Simulation summary

When CdGeAsP in I212121 is calculated with HSE06 + spin-orbit coupling, the intrinsic conductivity normalised by the relaxation time τ at 600 K is 7.3e-05 ×10¹⁸ per Ω m s and the intrinsic conductivity normalised by the relaxation time τ at 900 K is 0.0049 ×10¹⁸ per Ω m s.
We ran a fit to the RPA's screening (on r²SCAN's bands) on AgZn2GaSe4 in I-42m and found that its range-separation parameter μ is 1.22 Å⁻¹.
We ran r²SCAN+U on chromium ferrite (Fe2CrO4) in P41 and found that its elastic modulus c11 is 307 GPa, its elastic modulus c12 is 136 GPa, its elastic modulus c13 is 154 GPa, its elastic modulus c33 is 265 GPa, its elastic modulus c44 is 75.8 GPa and its elastic modulus c66 is 64.3 GPa.
When holes in CdS in P63mc is calculated with r²SCAN + spin-orbit coupling, the peak τ-scaled power factor σS²/τ at 300 K is 10 ×10¹⁰ W/(m K² s), the peak τ-scaled power factor σS²/τ at 600 K is 26 ×10¹⁰ W/(m K² s) and the peak τ-scaled power factor σS²/τ at 900 K is 46 ×10¹⁰ W/(m K² s).
When Na2MnSi2O6 in Pnnm is calculated with r²SCAN+U, the conduction-band effective mass is 0.46 mₑ.
We ran HSE06 + spin-orbit coupling on SrAg2SnSe2S2 in C2 and found that its intrinsic Seebeck coefficient at 600 K with DOS scattering is -322 μV K⁻¹ and its intrinsic Seebeck coefficient at 900 K with DOS scattering is -207 μV K⁻¹.
We ran r²SCAN on Fe13Ir3 in Pm-3m and found that its bulk modulus B_0 is 211 GPa.
When PbBiCu4FeS6 in Pmc21 is calculated with r²SCAN, the VB1–VB2 splitting in the spin channel of the VBM is 0.01 eV.
When Ca2Mg2P3 in C2/m is calculated with DD-RSH-CAM, the calculated energy band gap is 1.33 eV.
When Y2ZnIn3 in Pmm2 is calculated with r²SCAN, the modulus of rigidity is 45.0 GPa, the E-modulus is 111 GPa, the Poisson's ratio is 0.23, the density is 6.81 g cm⁻³, the incompressibility K is 66.8 GPa and the universal anisotropy index (5G_V/G_R + K_V/K_R − 6) is 0.38.
We ran r²SCAN on K3I2Br in P-3m1 and found that its bulk modulus B_0 is 13 GPa.
We ran mBEEF on BaAuSn in Pnma and found that its N(E) within ~0.4 eV of E_F is 0.567 states/eV per atom.